Q: What does r2SCAN+U give for ZnCrF4 (space group C2/m, no. 12)?
A: The volumetric mass density is 4.38 g/cm3.